First-principles data

## InAgLa6 (space group P-6m2, no. 187)
r2SCAN results
unit cell volume (Z = 1): 254.0 Å³
volume per atom: 31.75 Å³

## RuScB4 (space group Cmmm, no. 65)
r2SCAN results
cell volume (Z = 4): 225.8 Å³

## CsCl-type caesium iodide (space group Pm-3m, no. 221)
MACE-MPA-0 (machine-learned potential) results
unit-cell volume (2 atoms): 102.3 Å³

## ordered Sr0.5Ca0.5Cu2O3 (space group Pmm2, no. 25)
PBEsol results
volume of the conventional unit cell (12 atoms): 150.4 Å³

## MgF2 (space group C2/m)
r2SCAN+rVV10 results
unit cell volume: 1723 Å³
number of atoms in the cell: 132
volume per atom: 13.05 Å³

## SnGaAg3O5 (space group C2/m, no. 12)
r2SCAN+rVV10 results
cell volume: 570.4 Å³
number of formula units Z: 4

## Pt3Se (space group Cmcm)
PBEsol results
cell volume V (Z = 4): 258.3 Å³

## Sn3Si4Ge7 (space group R3m, no. 160)
PBEsol results
cell volume (hexagonal axes, Z = 3): 1019 Å³
volume per atom: 24.26 Å³

## CuZnGaS3 (space group Cm)
PBEsol results
unit-cell volume: 446.8 Å³
number of atoms in the cell: 24

## InSe3 (space group P1)
r2SCAN+rVV10 results
volume of the conventional unit cell: 232.0 Å³
number of atoms in the cell: 8

## weberite-type NbGd3O7 (space group C2221, no. 20)
SevenNet-0+D3(BJ) (machine-learned potential) results
conventional cell volume: 610.7 Å³
number of formula units Z: 4

## EuGe2-type calcium disilicide
r2SCAN results
unit cell volume (Z = 1): 64.44 Å³

## CsCl-type PdLu
PBE+D3 results
cell volume: 39.30 Å³
number of formula units Z: 1

## BiPd2Mn3Sb (space group Fd-3m, no. 227)
PBE results
unit cell volume (Z = 16): 2078 Å³
volume per atom: 18.55 Å³

## Cu2CoGeSe4 (space group I-42m)
r2SCAN results
cell volume V (Z = 2): 341.4 Å³

## Ag3LiSi2O6 (space group C2/m, no. 12)
r2SCAN+rVV10 results
volume of the unit cell: 248.2 Å³
number of atoms in the cell: 24

## Ca2Cu2AsSb (space group Amm2)
HSEsol results
conventional cell volume (12 atoms): 254.1 Å³
volume per atom: 21.17 Å³

## ordered In0.625Al0.25Ga0.125Te (space group C2, no. 5)
r2SCAN results
volume of the conventional unit cell (32 atoms): 1031 Å³

## SnCdAsSb (space group I212121, no. 24)
CAM-B3LYP results
unit cell volume (16 atoms): 502.1 Å³

## Nb2CN (space group C2/m)
PET-MAD-S 1.6 (machine-learned potential) results
cell volume V (24 atoms): 268.9 Å³
volume per atom: 11.20 Å³

## ordered Ba0.5Sr0.5PbO3 (space group Imm2, no. 44)
LDA results
cell volume V: 303.5 Å³
number of atoms in the cell: 20
volume per atom: 15.17 Å³

## NbScPSe2 (space group R3m, no. 160)
optB88-vdW results
cell volume (hexagonal axes, 15 atoms): 316.8 Å³

## WP (space group P-6m2)
r2SCAN results
unit-cell volume: 28.95 Å³
number of atoms in the cell: 2

## CsCoCl3 (space group Pm-3m)
r2SCAN+U+rVV10 results
volume of the unit cell (Z = 1): 122.4 Å³

## Co2ZrSi2 (space group I4/mmm, no. 139)
r2SCAN results
cell volume (Z = 2): 132.8 Å³
volume per atom: 13.28 Å³

## GaAlFe3Re3 (space group Fmmm, no. 69)
PET-OMat-S (machine-learned potential) results
unit cell volume (64 atoms): 864.5 Å³

## ordered Ga0.25Al0.75N (space group P3m1, no. 156)
PBEsol results
unit cell volume: 85.52 Å³
number of atoms in the cell: 8

## SnAuAg (space group I4/mmm, no. 139)
PBE results
unit-cell volume (Z = 4): 250.0 Å³
volume per atom: 20.83 Å³

## Ag4TeSeS6 (space group P1, no. 1)
r2SCAN results
cell volume: 276.2 Å³
number of formula units Z: 1

## CoPt3Si4 (space group Pm)
PBEsol results
unit cell volume (8 atoms): 111.7 Å³
volume per atom: 13.96 Å³

## IrLa2Ba (space group R-3m, no. 166)
PET-OMat-S (machine-learned potential) results
cell volume V (hexagonal axes): 493.6 Å³
number of formula units Z: 3
volume per atom: 41.13 Å³

## SrAl2SiO3N2 (space group P212121)
HSE06 results
unit-cell volume (Z = 4): 450.7 Å³